Cd2Pb2S3Te in Cm, No. 8 was studied in r2SCAN, where its conventional cell volume equals 411.0 Å³, its number of formula units Z equals 2 and its volume per atom equals 25.69 Å³.

Fe2VCSn in P4/mmm, No. 123 was studied in PET-OMat-S (machine-learned potential) (remark: not the ground state), where its conventional cell volume (5 atoms) equals 61.75 Å³ and its volume per atom equals 12.35 Å³.

Within optB88-vdW, Sn4Ni3 in C2/m, No. 12 is found to have a conventional cell volume of 260.9 Å³ and a number of atoms in the cell of 14.

In4Au in Ccce, No. 68 was studied in PBEsol, where its conventional cell volume equals 484.4 Å³ and its number of formula units Z equals 4.

Zn3Cd4Mg8CaS16 in I-4m2, No. 119 was studied in r²SCANh, where its conventional cell volume (Z = 2) equals 1476 Å³.

B1 germanium carbide was studied in PBEsol, where its conventional cell volume equals 81.98 Å³, its number of atoms in the cell equals 8 and its volume per atom equals 10.25 Å³.

Within LDA, 3R-tantalum diselenide is found to have a conventional cell volume (hexagonal axes, 9 atoms) of 185.6 Å³.

Within r2SCAN, SnAlSc6C2 in Fm-3m, No. 225 is found to have a conventional cell volume of 737.6 Å³ and a number of formula units Z of 4.

NbCoO3 in R-3, No. 148 was studied in r2SCAN, where its conventional cell volume (hexagonal axes) equals 329.0 Å³, its number of formula units Z equals 6 and its volume per atom equals 10.97 Å³.

Within HSE06, VPd3Cu2 in P4/mmm is found to have a conventional cell volume (6 atoms) of 81.62 Å³ and a volume per atom of 13.60 Å³.

MoSc2N in P-1, No. 2 was studied in r2SCAN, where its conventional cell volume (80 atoms) equals 1226 Å³.

Within PBEsol, NbTiZrN3 in I4mm, No. 107 (remark: doubtful: it relaxed to a cell whose proportions differ from the given one's by over 8%) is found to have a conventional cell volume (12 atoms) of 127.4 Å³.

Ta2Ru2LaSrBa2O12 in P42/nnm, No. 134 was studied in r2SCAN, where its conventional cell volume (40 atoms) equals 522.4 Å³.

antifluorite magnesium germanide in Fm-3m, No. 225 was studied in AM05, where its conventional cell volume equals 262.6 Å³ and its number of formula units Z equals 4.

Within PET-MAD-S 1.6 (machine-learned potential), K2SeS2 in Cmc21, No. 36 is found to have a conventional cell volume (Z = 4) of 562.3 Å³ and a volume per atom of 28.11 Å³.

Within SevenNet-0 (machine-learned potential), Rh3Sb in P63/mmc, No. 194 is found to have a conventional cell volume of 125.8 Å³, a number of atoms in the cell of 8 and a volume per atom of 15.72 Å³.

Within r²SCAN+D3(BJ), Sr2K2AsP in P-4m2, No. 115 is found to have a conventional cell volume (6 atoms) of 205.1 Å³ and a volume per atom of 34.18 Å³.

Within r²SCAN+U, V4Al2O9 in C2/c, No. 15 is found to have a conventional cell volume (60 atoms) of 576.6 Å³ and a volume per atom of 9.610 Å³.

Within r2SCAN, ReSr2LiO6 in P21/c, No. 14 is found to have a conventional cell volume (Z = 2) of 244.6 Å³.

Within r2SCAN, Sn4InSb in R-3m, No. 166 is found to have a conventional cell volume (hexagonal axes) of 1249 Å³ and a number of atoms in the cell of 36.

FeLa2MgSe5S in P1, No. 1 was studied in MACE-MPA-0 (machine-learned potential), where its conventional cell volume (Z = 1) equals 240.1 Å³.

InAuY in P-62m, No. 189 was studied in PET-MAD-S 1.6 (machine-learned potential), where its conventional cell volume (Z = 3) equals 205.5 Å³.

Within PBEsol, Sn6S3SeTe2 in C2/m, No. 12 is found to have a conventional cell volume (24 atoms) of 633.7 Å³.

iron monosilicide in P6/mmm, No. 191 was studied in SevenNet-l3i5 (machine-learned potential), where its conventional cell volume (6 atoms) equals 79.27 Å³ and its volume per atom equals 13.21 Å³.

CrLiAsO4 in Pnma, No. 62 was studied in PBE+U, where its conventional cell volume (Z = 4) equals 325.6 Å³.

Cd2OTe in I-42d, No. 122 was studied in HSE06+D3, where its conventional cell volume equals 366.1 Å³ and its number of formula units Z equals 4.

Ge2Sn3 in R3m was studied in LC-ωPBE, where its conventional cell volume (hexagonal axes, 30 atoms) equals 837.5 Å³ and its volume per atom equals 27.92 Å³.

Zr3Bi2 in R-3m was studied in PET-OMat-S (machine-learned potential), where its conventional cell volume (hexagonal axes) equals 787.7 Å³, its number of atoms in the cell equals 30 and its volume per atom equals 26.26 Å³.

ZrCaSe2 in R-3m, No. 166 was studied in r2SCAN, where its conventional cell volume (hexagonal axes) equals 271.0 Å³, its number of formula units Z equals 3 and its volume per atom equals 22.58 Å³.

Within PBEsol, Ba2AlPbS6 in P4/mmm is found to have a conventional cell volume (Z = 1) of 246.4 Å³.

USbSe4 in C2/m, No. 12 was studied in r²SCAN+rVV10, where its conventional cell volume equals 352.4 Å³, its number of atoms in the cell equals 12 and its volume per atom equals 29.37 Å³.

Within r²SCAN+rVV10, Rb8O3F2 in C2/m, No. 12 is found to have a conventional cell volume (26 atoms) of 727.7 Å³ and a volume per atom of 27.99 Å³.